First-principles data

Crystal	Space group	Method	Remark	Total magnetic moment [μB/formula unit]
Eu<sub>3</sub>Dy<sub>2</sub>Si<sub>3</sub>	I4/mcm	r2SCAN	4f moments left out; the magnetic order is undecided	9.85